First-principles data

| Formula | Space group | System | Functional | Remark | Result |
|---|---|---|---|---|---|
| W6Ru7 | R-3m | - | PBEsol+DMFT | - | electronic heat capacity coefficient γ 34.53 mJ/(mol K²) |
| rhombohedral Mg-Zr-Fe compound MgZr₃Fe₈ | R3m, No. 160 | - | r2SCAN meta-GGA | - | energy above hull 27 meV/atom; cohesive energy 4.80 eV/atom; states at Fermi level 0.49 per eV per atom; unenhanced Sommerfeld coefficient 13.9 mJ/(mol K²); density 7.06 g/cm³ |
| tetragonal magnesium thioaluminate (MgAl2S4) | I4̄, No. 82 | - | r2SCAN, harmonic | - | ratio of the lowest phonon gap's upper edge to its lower (1 if there is no gap) by r2SCAN 1.12; zero-point energy by r2SCAN 51.6 meV per atom; vibrational entropy at 298 K by r2SCAN 165.9 J/(mol K) |
| tetragonal Ta-Pd compound Ta₂Pd(001) slab | P4/nmm, No. 129 | slab thickness = 9.3 Å | PBEsol+DMFT | - | electronic heat capacity coefficient γ 6.972 mJ/(mol K²) |
| tetragonal Y-Mg-Sn compound YMgSn₂ | I4̄2m, No. 121 | - | r2SCAN meta-GGA | - | energy above hull 0.0 meV/atom; cohesive energy 3.65 eV/atom; states at Fermi level 0.19 per eV per atom; unenhanced Sommerfeld coefficient 1.80 mJ/(mol K²); density 5.82 g/cm³; formation energy with spin-orbit coupling -0.562 eV/atom |
| Ni₃Al with 2/15 of the Ni sublattice occupied by Pd and 2/5 of the Al sublattice by Pb | - | - | r2SCAN meta-GGA | it fails the test of stability | volume change on forming from the elements -9.82 %; heat of formation -0.183 eV/atom; energy above competing phases 0.12 eV/atom |
| orthorhombic Y-Pd-Ga compound YPdGa₂ | Cmcm, No. 63 | - | r2SCAN meta-GGA | - | isochoric heat capacity (50 K) 34.8 J/(mol K); isochoric heat capacity (100 K) 71.2 J/(mol K); isochoric heat capacity (200 K) 91.2 J/(mol K); isochoric heat capacity (298 K) 95.6 J/(mol K); isochoric heat capacity (600 K) 98.8 J/(mol K); isochoric heat capacity (1000 K) 99.6 J/(mol K) |
| L12 SnPd₃ | - | - | PBEsol+DMFT | - | electronic heat capacity coefficient γ 1.556 mJ/(mol K²) |
| monoclinic TaMgLu₂O₅N | P2₁, No. 4 | - | r2SCAN, harmonic | - | ratio of the lowest phonon gap's upper edge to its lower (1 if there is no gap) by r2SCAN 1.09; zero-point energy by r2SCAN 65.3 meV per atom; vibrational entropy at 298 K by r2SCAN 203 J/(mol K) |
| trigonal Sm₂SiCl₂ | P3̄m1, No. 164 | - | r2SCAN+rVV10 | - | energy above hull 15 meV/atom; states at Fermi level 0.05 per eV per atom; unenhanced Sommerfeld coefficient 0.60 mJ/(mol K²); density 4.86 g/cm³ |
| tetragonal Cr₂Pu₃N₆ (chromium plutonium nitride) | I4/mmm, No. 139 | - | r2SCAN meta-GGA | - | energy above hull 0.0 meV/atom; cohesive energy 5.37 eV/atom; states at Fermi level 0.47 per eV per atom; unenhanced Sommerfeld coefficient 12.1 mJ/(mol K²); density 11.38 g/cm³; formation energy with spin-orbit coupling -1.252 eV/atom |
| monoclinic BaAu₂S₄O₁₆ | C2/m, No. 12 | - | r2SCAN meta-GGA | - | vibrational entropy (50 K) 62 J/(mol K); vibrational entropy (100 K) 156 J/(mol K); vibrational entropy (200 K) 320 J/(mol K); vibrational entropy (298 K) 453 J/(mol K); vibrational entropy (600 K) 757 J/(mol K); vibrational entropy (1000 K) 1021 J/(mol K) |
| orthorhombic MnGeO₄ | Cmmm, No. 65 | - | hybrid HSE06, quasi-harmonic to first order, at constant pressure, with the electrons' part, if any | - | heat capacity at constant pressure at 300 K by HSE06 102.0 J/(mol K) |
| rhombohedral Ca₃GeN₃ | R3̄, No. 148 | - | r2SCAN meta-GGA | - | vibrational entropy (50 K) 6.3 J/(mol K); vibrational entropy (100 K) 31.5 J/(mol K); vibrational entropy (200 K) 93.1 J/(mol K); vibrational entropy (298 K) 144.9 J/(mol K); vibrational entropy (600 K) 253.4 J/(mol K); vibrational entropy (1000 K) 339.5 J/(mol K) |
| orthorhombic Ti-Ta-Rh compound TiTa₂Rh₃ | Cmmm, No. 65 | - | r2SCAN meta-GGA | - | energy above hull 44 meV/atom; cohesive energy 6.74 eV/atom; states at Fermi level 0.79 per eV per atom; unenhanced Sommerfeld coefficient 11.10 mJ/(mol K²); density 12.96 g/cm³; formation energy with spin-orbit coupling -0.589 eV/atom |
| Zr2TaVN4 | P3m1 | - | PBEsol+DMFT | doubtful: differences from other cells or methods may come from unequal k-meshes, smearings or other settings | electronic heat capacity coefficient γ 12.376 mJ/(mol K²) |
| triclinic MgIn₂B₂O₆ | P1̄, No. 2 | - | r2SCAN meta-GGA | - | vibrational entropy (50 K) 15 J/(mol K); vibrational entropy (100 K) 53 J/(mol K); vibrational entropy (200 K) 131 J/(mol K); vibrational entropy (298 K) 197 J/(mol K); vibrational entropy (600 K) 346 J/(mol K); vibrational entropy (1000 K) 474 J/(mol K) |
| orthorhombic Ba₁₂InSi₅ (barium indium silicide) | Immm, No. 71 | - | r2SCAN meta-GGA | - | energy above hull 60 meV/atom; cohesive energy 3.17 eV/atom; states at Fermi level 0.24 per eV per atom; unenhanced Sommerfeld coefficient 10.3 mJ/(mol K²); density 4.23 g/cm³ |
| half-Heusler TaCoSn | F-43m | - | r2SCAN meta-GGA | - | vibrational entropy (50 K) 6.9 J/(mol K); vibrational entropy (100 K) 27.3 J/(mol K); vibrational entropy (200 K) 65.4 J/(mol K); vibrational entropy (298 K) 92.1 J/(mol K); vibrational entropy (600 K) 142.5 J/(mol K); vibrational entropy (1000 K) 180.3 J/(mol K) |
| monoclinic Ba₂₀Al₅Ru₇O₄₄ (barium aluminum ruthenium oxide) | Pm, No. 6 | - | r2SCAN meta-GGA | - | energy above hull 0.0 meV/atom; cohesive energy 5.60 eV/atom; states at Fermi level 0.09 per eV per atom; unenhanced Sommerfeld coefficient 16.0 mJ/(mol K²); density 5.94 g/cm³ |
| AlV3C2N2 | P-6m2 | - | PBEsol+DMFT | - | electronic heat capacity coefficient γ 18.432 mJ/(mol K²) |
| tetragonal YRhSi (yttrium rhodium silicide) | P4/nmm, No. 129 | - | PBEsol+DMFT | - | electronic heat capacity coefficient γ 5.118 mJ/(mol K²) |
| monoclinic La₄Sb₂O | P2₁/m, No. 11 | - | r2SCAN+rVV10 | - | energy above hull 102 meV/atom; cohesive energy 5.34 eV/atom; states at Fermi level 0.59 per eV per atom; unenhanced Sommerfeld coefficient 9.80 mJ/(mol K²); density 6.41 g/cm³; formation energy with spin-orbit coupling -1.723 eV/atom |
| rhombohedral Nb-Ni compound NbNi₄ | R3̄m, No. 166 | - | PBEsol+DMFT | - | electronic heat capacity coefficient γ 54.10 mJ/(mol K²) |